Pb₂SeCl₂ (P-3m1), H at an interstitial site (Hᵢ) by the study of a defect (r2SCAN+rVV10, against HSE06's band edges) => formation energy of interstitial H⁺ at the valence-band top 0.19 eV, defect's formation energy in mid-gap, under the growth that favours it 1.28 eV